{"compound": "C16H20N2O2", "space_group": "P1", "method": "HSE06", "theoretical VBM–CBM gap [eV]": 5.44}
{"compound": "CSn", "space_group": "Imm2", "method": "SOGGA", "theoretical VBM–CBM gap [eV]": 0.00}
{"compound": "NdO2Rb", "space_group": "R-3m", "method": "HSE06", "remark": "4f levels left out", "theoretical VBM–CBM gap [eV]": 4.84}
{"compound": "BaGaO8P2", "space_group": "P-3", "method": "HSE06", "theoretical VBM–CBM gap [eV]": 0.00}